Computed values

Crystal	Space group	Functional	Result
BaSr4N2S2	C2/m	r²SCAN	cell volume V (Z = 2) 470.6 Å³
Al2 In2 P1 Sb3	P-4m2	PET-OMAD-S (machine-learned potential)	cell volume V (8 atoms) 235.0 Å³; volume per atom 29.38 Å³
As2 Co1 F12	P-1	r2SCAN+U+rVV10	cell volume V 176.4 Å³; number of formula units Z 1
Hg1 Pb4 S1 Te4	R3m	PBEsol	cell volume V (hexagonal axes, Z = 3) 1202 Å³
Al2 B1 Ga2 P5	R3m	r²SCAN	cell volume V (hexagonal axes) 561.3 Å³; number of atoms in the cell 30
Ga1 Li1 S2	I-42d	WC	cell volume V (16 atoms) 322.0 Å³; volume per atom 20.13 Å³
Al1 Pt1	I41/amd	r²SCAN	cell volume V (Z = 4) 115.8 Å³
Fe3 O6 Sb1	R3	PET-OMat-S (machine-learned potential)	cell volume V (hexagonal axes, Z = 3) 344.7 Å³
SnGe4Si	Imm2	MACE-MPA-0 (machine-learned potential)	cell volume V (Z = 2) 294.3 Å³
NaBiSeTe	R3m	HSEsol	cell volume V (hexagonal axes, Z = 3) 346.9 Å³
Al2VSe4	P-3m1	r2SCAN+rVV10	cell volume V 163.4 Å³; number of atoms in the cell 7
Hf2 S8 Sn1 Zr1	C2/m	PBE	cell volume V (24 atoms) 573.9 Å³